DFT results

At the r²SCAN level, Pd7MgSb2As2 [I4/mmm, tetragonal] shows a shortest Pd–As distance of 2.43 Å, a shortest Pd–Sb distance of 2.68 Å and a shortest Mg–Pd distance of 2.75 Å.

According to HSE06+SOC, electron carriers in ZnBaSiO4 [P63, hexagonal] has a thermopower at room temperature for a doping level of 1e+18 cm⁻³ of -384 μV K⁻¹, a thermopower at room temperature for a doping level of 1e+19 cm⁻³ of -198 μV K⁻¹ and a thermopower at room temperature for a doping level of 1e+20 cm⁻³ of -69 μV K⁻¹.

At the r²SCAN level, InCuRhNb [F-43m, cubic] shows an atomic volume of 15.8 Å³ per atom.

According to r²SCAN, CdHg2Cs3F9 [P-3m1, trigonal] has a hole effective mass in the ab plane of 1.0 m_0 and a m_h* (∥ c) of 1.1 m_0.

At the r²SCAN level, TaNb2Si6 [I212121] (I212121 order with 33% unlike pairs) shows a ΔE_f of -0.51 eV per atom.

According to r²SCAN, NbBi4O8Br [Pbcn, orthorhombic] has an effective electron mass in the a direction of 0.25 m_0 and an electron effective mass along b of 0.25 m_0.

At the r²SCAN level, GaAgTeSe [Cc, monoclinic] shows a NLO coefficient d_powder of 88.6 pm/V, a largest nonlinear optical coefficient d with fundamental and second harmonic polarised in the same direction of 147 pm/V and a Miller coefficient of 0.180 pm/V.

According to r²SCAN, LiBr [F-43m, cubic] has a mass density of 2.89 g/cm3, a decomposition energy (negative if stable) of -919 meV per atom and an energy of cohesion of 3.19 eV per atom. In the lab, LiBr (Fm-3m) shows a cohesive energy of 622.48 kJ/mol (298.15 K, atomisation enthalpy at 298 K). In the lab, LiBr (phase not stated) shows a density of 3.464 g/cm³ (298 K, cubic).

According to r²SCAN, HgZnSeTe [R3m] has a lowest zone-centre optic mode frequency (negative when imaginary) of 18.40 cm^-1.

At the r2SCAN+D3(BJ) level, C18H8N4O2 [P21/c, monoclinic] (under 4 GPa pressure) shows a lowest zone-centre optic mode frequency (negative when imaginary) of 44.42 cm^-1.

According to r²SCAN, CuPdMg4 [I422, tetragonal] has a Re ε_r at 633 nm wavelength of -21 and an optical dielectric constant (imaginary part, 633 nm) of 13.

At the r2SCAN shifted to the HSE06 gap level, FrS2AtO8 [C2/m, monoclinic] shows an energy at which direct absorption first reaches 1 per micrometre of 4.37 eV, a calculated offset of the absorption onset above the band gap of 0.43 eV, an energy at which direct absorption first reaches 10 per micrometre of 4.62 eV, an α at 589 nm (direct transitions only) of 0.00 per μm and an ideal solar cell efficiency η (thickness L = 0.5 μm, direct absorption) of 0.0 %.

According to r²SCAN, Cu5Ni2La5 [C2/m, monoclinic] has a ΔE_f of -0.17 eV per atom.

At the r2SCAN+rVV10 level, C9H13CuIN9S3 [P-1, triclinic] shows a calculated minimum direct band gap with spin-orbit coupling of 1.43 eV.

At the r²SCAN level, Ni2Si on Si(111), with segregated Pt shows an areal energy density of the interface of 0.24 J/m^2.

According to r2SCAN and r2SCAN+rVV10, HgI2O6 [P21, monoclinic] has a static dielectric constant ε_0 of 13.9.

According to r2SCAN with HSE06 band edges, K_Ba in MgBaAsF [P4/nmm, tetragonal] (growth conditions most conducive to defect formation) has a formation energy with the Fermi level at midgap of 0.53 eV.

According to r²SCAN, Pt3Ni3Mo [P63/m, hexagonal] has an absorption cross section per unit volume of a small sphere in water from 400 to 700 nm of 9.5 μm²/μm³ and an absorption cross section per unit volume of a small sphere in water from 700 to 1350 nm of 2.7 μm²/μm³.

According to PET-OMat-S+D3(BJ) (machine-learned potential), Ga5PSb4 [I-4, tetragonal] (remark: without LO-TO splitting) has a maximum zone-center phonon frequency (no LO-TO splitting) of 335 cm^-1.

According to r2SCAN+D3(BJ)-ATM, Cd2Sb2O7 [Fd-3m, cubic] has a static dielectric constant ε_0 of 13.1.

At the r²SCAN level, ZnCu3Y2 [Cm, monoclinic] shows an elastic constant C11 of 107 GPa, an elastic constant C12 of 68.2 GPa, an elastic constant C13 of 70.9 GPa, an elastic constant C22 of 135 GPa, an elastic constant C23 of 77.4 GPa and an elastic constant C33 of 102 GPa.

According to r2SCAN+U, a configurationally random alloy of Y0.875Ca0.125TiO3 [Pnma, orthorhombic] has an average magnitude of the local Ti spin moment (atomic spheres) of 0.60 Bohr magnetons.

According to r2SCAN+SOC, Sn4Sc8TeSe3 [R-3m, rhombohedral] has a ΔE_f of -1.18 eV per atom.

According to r²SCAN, Sn3Ba [R-3m, rhombohedral] has a bare plasma frequency ω_pl of 3.19 eV, a r.m.s. Fermi speed of 5.12 ×10⁵ m/s, a ρλ of 28.0 ×10⁻¹⁶ Ω m², a smallest principal plasma frequency of 2.65 eV, a maximum plasma frequency of 4.05 eV and a resistivity–mean free path product along the best axis of 20.5 ×10⁻¹⁶ Ω m².

According to r²SCAN, Rh4La3P4 [Immm, orthorhombic] has a D(E_F) of 0.38 per eV per atom.

According to r2SCAN+rVV10 with HSE06 band edges, a Pnma NaMgF3(101)/I41/a SrWO4(001) stack, fit 2 has a barrier height for holes going from NaMgF3 to SrWO4 of -1.29 eV and a barrier height for electrons going from SrWO4 to NaMgF3 of 2.37 eV.

At the PET-MAD-S 1.6 (machine-learned potential) level, IrHf [P4/mmm, tetragonal] shows a lowest zone-centre optic mode frequency (negative when imaginary) of 109.1 cm^-1.

According to r²SCAN, Ga4CuIrSc2 [Amm2, orthorhombic] (remark: metallic, and in good metals electrons carry most of the heat) has a ratio of bulk modulus to shear modulus of 1.96, a compressional wave velocity of 5.09 km/s, a shear sound velocity of 2.80 km/s, a v_m of 3.13 km/s, a characteristic Debye temperature Θ of 367 K and a κ_ph,min of 0.93 W m-1 K-1.

At the HSE06+SOC level, p-type carriers in P4ON6 [Pnnm, orthorhombic] shows a thermopower at 600 K for a doping level of 1e+18 cm⁻³ of 821 μV K⁻¹, a thermopower at 600 K for a doping level of 1e+19 cm⁻³ of 623 μV K⁻¹, a thermopower at 600 K for a doping level of 1e+20 cm⁻³ of 425 μV K⁻¹ and a thermopower at 600 K for a doping level of 1e+21 cm⁻³ of 228 μV K⁻¹.

According to r2SCAN+rVV10, AuAgRb4As2 [C2/m, monoclinic] has a n(As 4s) per atom summed over filled states of 1.8, an occupied As 4s band centre relative to the VBM of -9.73 eV, a n(As 4p) per atom summed over filled states of 4.5 and an occupied As 4p band centre relative to the VBM of -1.29 eV.

At the GW (G₀W₀@HSE06) level, MgSc2GeO6 [R3] shows a calculated minimum direct band gap of 7.349 eV.

According to r²SCAN, AuYSi [P63/mmc, hexagonal] has a lightness (L*) of 74, a colour parameter a* of 6, a CIELAB b* of 16 and a C* value in CIELAB color space of 17.